Task: estimate the r²SCAN+rVV10 result for C6H14O2S2 (P-1).
Answer: hole mass (at 26° from b) 2.4 m_e, hole mass (at 29° from a) 4.9 m_e and hole mass (at 4° from [1−1−1]) 8.1 m_e

Task: estimate the r²SCAN result for AuAlSn (P4/nmm).
Answer: computed band gap with spin-orbit coupling 0.00 eV

Task: estimate the HSE result for CaSnSe2 (P4/nmm).
Answer: computed least direct gap 0.64 eV, computed band gap with spin-orbit coupling 0.57 eV and computed least direct gap with spin-orbit coupling 0.58 eV

Q: What does GGA-PBEsol give for hexagonal diamond (C)?
A: The mean electron effective mass is 0.37 electron masses.
Measurements on C (diamond, Fd-3m) find an electron mass of 0.386 m_e (single crystal, conductivity, time-resolved cyclotron resonance).

Task: estimate the HSE result for CuAlAs4 (Pc).
Answer: computed band gap 1.15 eV

Q: What does PBEsol+DMFT at 600 K with a fixed double counting, paramagnetic give for ZrTi3Mn4Fe4 (P-4m2) (double counting: fixed, bands: pbesol, kelvin: 600)?
A: The paramagnet's gap by DMFT is 0.0 eV, the mass enhancement by DMFT is 2.02, the electronic heat capacity coefficient γ by DMFT, per formula unit is 103.8 mJ/(mol K²), the paramagnet's largest lasting local moment along one axis by DMFT is 0.99 μB and the largest instantaneous local moment along one axis by DMFT is 2.30 μB.

Task: estimate the r²SCAN result for Sc5HfN5 (C2/m).
Answer: resistivity times mean free path along worst axis 22.4 ×10⁻¹⁶ Ω m²

Q: What does r²SCAN+rVV10 give for the Cd2TeSe (100) surface (P-4m2) (outermost layer CdSe, subsurface CdTe, from the bulk band edges)?
A: The surface electron affinity is 4.70 eV.

Task: estimate the r²SCAN result for Hf2ZrGeO8 (I-42m).
Answer: electron Frohlich coupling 4.90, electron polaron binding 358 meV, hole Frohlich coupling 3.89, hole polaron binding 278 meV and mean longitudinal polar phonon 67 meV

Q: What does HSE give for CuMnCr4Se8 (F-43m)?
A: The computed gap of one spin is 2.32 eV.

Task: estimate the r²SCAN+rVV10 with HSE06 band edges result for P63/mmc InGaO3(11-20) on Pm-3m BaZrO3(100).
Answer: valence offset (film less substrate) 0.427 eV and conduction offset (film less substrate) -0.955 eV

Task: estimate the HSE06+SOC result for the CdS0.0625Se0.625Te0.3125–In0.125Ga0.875As0.125Sb0.875 heterointerface grown on GaSb(110).
Answer: hole barrier from the first layer into the second -1.017 eV, computed first layer's gap 1.140 eV and computed second layer's gap 0.393 eV

Q: What does HSE give for CaIn2F8 (C2/m)?
A: The computed band gap is 6.90 eV.

Task: estimate the DFT-LDA result for a neutral As antisite on the Ti site (As_Ti) in Ti4As3 (I-43d) (calculated in a cell of 28 atoms).
Answer: density of states within about 0.4 eV of the Fermi level 0.753 states/eV per atom

Q: What does r²SCAN give for Ba2SrPt9 (R-3m)?
A: The permittivity at 633 nm (ε1) is -5.0 and the permittivity at 633 nm (ε2) is 23.

Task: estimate the r²SCAN result for Pd8InSb2 (Cm).
Answer: quadrupole coupling size (Sb) 81.8 MHz and highest NQR line (Sb) 23.5 MHz

Task: estimate the r²SCAN+U result for Na2VO(SO4)2 (P2_12_12_1).
Answer: computed least direct gap 2.55 eV

Task: estimate the r²SCAN+rVV10 shifted to the HSE06 gap result for C18H36Cl4N8O6Pt (P-1).
Answer: refractive index at 589 nm (at 24° from b) 1.70, refractive index at 589 nm (at 20° from a) 1.71 and refractive index at 589 nm (at 40° from c) 1.91

Task: estimate the r²SCAN result for ZrSc5C3 (Cm).
Answer: density 3.697 g/cm³, mean distance to the nearest neighbour 2.266 Å, lattice constant a 5.774 Å, lattice constant b 9.998 Å, lattice constant c 5.808 Å and β of the conventional cell 109.4 °

Q: What does r²SCAN give for CuAl5Se8 (P-42m)?
A: The mean on site force constant (Cu) is 59 N/m, the mean on site force constant (Al) is 167 N/m and the mean on site force constant (Se) is 138 N/m.

Task: estimate the HSE result for Na4NiMn3S8 (R-3m).
Answer: computed gap of one spin 2.53 eV

Q: What does r²SCAN+rVV10 give for Ir3S8 (R-3)?
A: The density of states within about 0.4 eV of the Fermi level is 0.232 states/eV per atom.

Task: estimate the PET-OMat-S (machine-learned potential) result for LaAg2Ga2 (I4/mmm).
Answer: lowest optical phonon at the zone centre (negative if imaginary) 50.42 cm⁻¹

Q: What does r²SCAN give for Cu2Ag5 (C2/m)?
A: The states at the Fermi level per eV per atom of its element (Cu 3d) is 0.088 and the states at the Fermi level per eV per atom of its element (Ag 4d) is 0.041.

Task: estimate the r²SCAN result for Cu2GaAlO4 (P-3m1) (P = 4 GPa).
Answer: lowest optical phonon at the zone centre (negative if imaginary) 17.96 cm⁻¹, mean lattice thermal conductivity at 300 K 46.23 W/(m K), lattice thermal conductivity across the c axis at 300 K 40.29 W/(m K), lattice thermal conductivity along the c axis at 300 K 58.12 W/(m K) and mean lattice thermal conductivity at 300 K with a single isotope of each element 47.06 W/(m K)

Task: estimate the GGA-PBEsol result for Cs2LiScCl6 (P-3m1).
Answer: bulk modulus 15 GPa

Q: What does r²SCAN with hybrid band edges give for the amorphous Al2O3/In2AsP interface (remark: a learned potential made the glass; this method failed its lab check)?
A: The electron barrier is 3.245 eV and the hole barrier is 3.261 eV.

Task: estimate the r²SCAN result for ScZr3Sb2 (I4mm).
Answer: mean phonon frequency (Sc) 185 cm-1, mean phonon frequency (Zr) 151 cm-1 and mean phonon frequency (Sb) 137 cm-1

Q: What does r²SCAN give for the Nb-vacancy pair (Nb_Ti–Va_Ti) in anatase TiO2 (I4_1/amd) (remark: the host may rearrange around Nb_Ti–v_Ti(+1); the host may rearrange around v_Ti(0))?
A: The binding energy (positive if they attract) (Nb_Ti(+1) + v_Ti(0) → Nb_Ti–v_Ti(+1)) is 0.36 eV.

Task: estimate the r²SCAN result for the Fe6Sn23 (100) surface (Fm-3m).
Answer: surface energy 0.48 J/m²

Task: estimate the GGA-PBEsol result for TiV2C2 (Immm).
Answer: density of states within about 0.2 eV of the Fermi level 0.399 states/eV per atom

Q: What does r²SCAN give for PdHf2O6 (Pca2_1)?
A: The formation energy is -2.63 eV per atom.